We ran PBEsol on fluorite-type PtAl2 (space group Fm-3m) (+0.8% biaxial strain in the (110) plane) and found that its electron-phonon coupling constant λ is 0.407 and its electron mean free path at room temperature is 13.31 nm.

When trigonal Al1 Ti1 (space group #164) is calculated with PBEsol, the lowest optical phonon frequency at Γ (imaginary shown as negative) is 123.3 cm^-1.

When rhombohedral Na1 S2 Y1 (space group #166) is calculated with r2SCAN, the CBM effective mass is 0.58 m_e.

We ran r2SCAN on Si: silicon with 3 Si removed, in charge state −1, structure 7b7bd4 and found that its energy difference ΔE with respect to the starting configuration is -1.11 eV.

We ran PBEsol on rhombohedral C1 S1 V1 W1 (space group #160) and found that its mean atomic volume is 11.9 Å3/atom.

When KSH (space group P21/m) is calculated with r²SCANh, the calculated band gap is 4.51 eV.

We ran r²SCAN+rVV10 on double perovskite Cs2NaFeCl6 (space group Fm-3m) and found that its magnetic moment is 0.00 Bohr magnetons per atom.

We ran r2SCAN on LiSrGaAs2 (space group Cmme) and found that its magnetic moment is 0.00 Bohr magnetons per atom.

We ran PBE on rhombohedral Se3 Y2 (space group #166) and found that its E_f is -1.85 eV/atom.

We ran HSE06 on rhombohedral N2 Sr4 Te1 (space group #166) and found that its calculated band gap is 0.00 eV.

When Fe2MnGa (space group I4/mmm) is calculated with r2SCAN, the density is 7.69 g/cm3, the energy relative to competing phases is 81 meV atom⁻¹, the cohesive energy (E_coh) is 3.90 eV/atom and the N(E_F) is 0.84 per eV per atom.

When ilmenite-type CdTiO₃ is calculated with the Bethe-Salpeter equation (on r²SCAN's bands), the lowest singlet exciton binding energy from the Bethe–Salpeter equation is 0.582 eV, the energy offset ΔE of the lowest optically bright exciton from the lowest singlet state is 0.000 meV, the E(first non-dark singlet) − E(S_1) is 0.000 meV, the total oscillator strength of the first bright excitonic transition is 0.18 per nm³, the oscillator strength of the first bright exciton along its strongest polarization direction is 0.3 per nm³ and the singlet–triplet exchange splitting of the lowest exciton is 113.5 meV.

We ran r2SCAN on orthorhombic Mn2 S1 Se2 (space group #70) and found that its maximum local magnetic moment is 4.01 μB, its saturation magnetisation μ_0M_s is 0.92 T, its absolute spin polarisation at the Fermi level is 100 % and its energy gain of the FM state over the most stable alternative spin configuration is 9 meV per magnetic atom.

We ran Boltzmann equation in PET-MAD, on a structure that the potential relaxed and DFT didn't on monoclinic Cu2 Hg1 P2 Rb2 (space group #12) (temperature: 300) and found that its MLIP-BTE fraction of phonon thermal conductivity arising from intermode tunneling at room temperature is 10 %, its MLIP-BTE ratio of four-phonon to total scattering for heat-conducting modes at room temperature is 15 % and its Λ_50 at room temperature (phonon BTE, MLIP) is 8.6 nm.

We ran r2SCAN on hexagonal Al2 Ga1 Mg6 (space group #189) and found that its density is 2.48 g/cm3, its energy relative to competing phases is 20 meV atom⁻¹, its cohesive energy (E_coh) is 2.30 eV/atom and its N(E_F) is 0.34 per eV per atom.

When delafossite CuAlO₂ (space group #166) (biaxially strained by +1% in the (0001) plane, cell otherwise fixed) is calculated with rigid-ion Morse (force field), the lowest optical phonon frequency at Γ (imaginary shown as negative) is -77.67 cm^-1.